Calculated properties

Formula & Symmetry & Functional & Result \\
\hline
hexagonal holmium manganite & P63cm & B3LYP & conventional cell volume 375.9 Å³; number of formula units Z 6 \\
aluminum iodide & P21/c & r2SCAN meta-GGA & conventional cell volume 723.0 Å³; number of atoms in the cell 16 \\
BaZn7O8 & P3m1 & HSE06 hybrid DFT & volume of the conventional unit cell 211.2 Å³; number of formula units Z 1; volume per atom 13.20 Å³ \\
NaNb2Te4 & P3m1 & r2SCAN+rVV10 & unit cell volume (7 atoms) 190.3 Å³ \\
LiZn2ScO4 & I-42m & HSE06 hybrid DFT & unit-cell volume (16 atoms) 193.8 Å³; volume per atom 12.11 Å³ \\
tellurium trioxide & Pnma & r2SCAN meta-GGA & conventional cell volume 188.8 Å³; number of atoms in the cell 16; volume per atom 11.80 Å³ \\
Ta2ZrGe6 & C222 & r2SCAN meta-GGA & conventional cell volume (18 atoms) 299.1 Å³ \\
NiAs-type RhBi & P63/mmc & DFT (PBEsol) & cell volume (Z = 2) 82.49 Å³; volume per atom 20.62 Å³ \\
W2FePt9 & P4/mmm & DFT (PBEsol) & cell volume (Z = 1) 178.4 Å³; volume per atom 14.87 Å³ \\
FeIr2Al4 & P4/mmm & DFT (PBEsol) & cell volume V (Z = 2) 198.7 Å³ \\
Mn3CoSi & P213 & DFT (PBEsol) & volume of the conventional unit cell 212.8 Å³; number of atoms in the cell 20 \\
Ni4GeSi3 & R3 & DFT (PBEsol) & unit cell volume (hexagonal axes) 278.0 Å³; number of formula units Z 3 \\
ScNbAs & P4/nmm & r2SCAN meta-GGA & conventional cell volume (6 atoms) 110.7 Å³ \\
HfIrCoAl & F-43m & r2SCAN-L & conventional cell volume 238.0 Å³; number of formula units Z 4 \\
CdZnGeO4 & P2/m & DFT (PBEsol) & unit cell volume (Z = 2) 150.2 Å³ \\
SiO2 & P6222 & Vashishta (force field) & unit cell volume (9 atoms) 120.0 Å³ \\
double perovskite Cs2AgAsCl6 & Fm-3m & r2SCAN+rVV10 & volume of the unit cell 1106 Å³; number of formula units Z 4 \\
palladium disulfide & P-3m1 & HSE06+D3 & unit cell volume (3 atoms) 48.54 Å³; volume per atom 16.18 Å³ \\
NaMgCl3 & R-3 & r2SCAN0 & volume of the conventional unit cell (hexagonal axes) 678.6 Å³; number of atoms in the cell 30 \\
MnNiGe & F-43m & r2SCAN meta-GGA & unit cell volume (12 atoms) 173.8 Å³ \\
YMoN3 & Ama2 & SCAN+rVV10 & unit cell volume 289.9 Å³; number of atoms in the cell 20 \\
InSbO4 & I41/amd & r2SCAN meta-GGA & unit-cell volume (24 atoms) 324.9 Å³ \\
TiNiSi2 & Pmmn & PET-OMat-S (machine-learned potential) & cell volume (8 atoms) 108.9 Å³ \\
orthorhombic-I hafnium oxide & - & DFT (PBEsol) & unit cell volume 271.3 Å³; number of formula units Z 8; volume per atom 11.31 Å³ \\
Y4In5Ga2 & P2/m & r2SCAN meta-GGA & unit cell volume 272.9 Å³; number of atoms in the cell 11 \\
CuBC4N4 & P-43m & r2SCAN+D4 & unit cell volume (10 atoms) 154.8 Å³; volume per atom 15.48 Å³ \\
cubic perovskite KMnF3 & Pm-3m & HSE06 hybrid DFT & unit cell volume 74.55 Å³; number of atoms in the cell 5 \\
GeSi5C2 & Amm2 & HSE06 hybrid DFT & cell volume (16 atoms) 240.6 Å³ \\
Zr2CoNiIn & Cmmm & PET-OMat-S (machine-learned potential) & volume of the conventional unit cell (Z = 4) 344.4 Å³ \\
LaAuTe & P4/nmm & DFT (PBEsol) & unit cell volume 166.6 Å³; number of atoms in the cell 6; volume per atom 27.77 Å³ \\
InScO3 & C2/m & r2SCAN meta-GGA & cell volume 254.4 Å³; number of atoms in the cell 20; volume per atom 12.72 Å³ \\
Na2MgMnO4 & P2/m & r2SCAN+U & cell volume (Z = 1) 80.80 Å³ \\